First-principles data

PBEsol predicts that orthorhombic Sr₂InBi₅ in Cmmm has an atomic volume of 30.4 Å3/atom.

optPBE-vdW predicts that trigonal Cd₃Se₂Te in P3m1 has an atomic volume of 32.2 Å3/atom.